Simulation summary

Within SevenNet-l3i5 (machine-learned potential), ilmenite MgSnO3 is found to have a unit cell volume (hexagonal axes, Z = 6) of 352.2 Å³.
Within GFN1-xTB (tight binding), ordered Si0.5Sn0.5 [R3m] is found to have a unit cell volume (hexagonal axes) of 656.3 Å³ and a number of atoms in the cell of 24.
Ag2ZnI4 [I-4] was studied in GFN1-xTB (tight binding), where its unit cell volume (Z = 2) equals 502.5 Å³.
Hf2Zr3Rh2 [C2/m] was studied in r²SCAN, where its unit cell volume equals 286.2 Å³ and its number of formula units Z equals 2.